DFT results

barium hexahydroxocuprate(II) [#14] by r2SCAN => c_v at 298 K 0.524 J g⁻¹ K⁻¹
Sc2GaVO6 [#146] by r2SCAN+U => c_v at 298 K 0.620 J g⁻¹ K⁻¹
dysprosium orthoaluminate [#62] by r2SCAN => c_v at 298 K 0.380 J g⁻¹ K⁻¹
MgGa2Te4 [#82] by r2SCAN+rVV10 => c_v at 298 K 0.247 J g⁻¹ K⁻¹
Li2CdZrF8 [#82] by r2SCAN => c_v at 298 K 0.670 J g⁻¹ K⁻¹
LaZn3As3 [Pnma] by r2SCAN => c_v at 298 K 0.299 J g⁻¹ K⁻¹
CdBeO2 [I-42d] by r2SCAN => c_v at 298 K 0.452 J g⁻¹ K⁻¹
CaInF5 [#15] by r2SCAN => c_v at 298 K 0.604 J g⁻¹ K⁻¹
Zn2Te3O8 [#15] by r2SCAN => c_v at 298 K 0.397 J g⁻¹ K⁻¹
CsLuS2 [#194] by r2SCAN+rVV10 => c_v at 298 K 0.253 J g⁻¹ K⁻¹
Ti(PO4)F [#15] by r2SCAN => c_v at 298 K 0.719 J g⁻¹ K⁻¹
Ba2CaCu2ZnO6 [P4/mmm] by r2SCAN => c_v at 298 K 0.421 J g⁻¹ K⁻¹
C3H4LiN7O [#2] by r2SCAN+rVV10 => c_v at 298 K 1.04 J g⁻¹ K⁻¹
ErMn2O5 [#55] by r2SCAN+U => c_v at 298 K 0.410 J g⁻¹ K⁻¹
Ca3Mo2O7 [Cc] by r2SCAN+U => c_v at 298 K 0.560 J g⁻¹ K⁻¹
Ga4SbAs3 [#215] by r2SCAN+rVV10 => c_v at 298 K 0.298 J g⁻¹ K⁻¹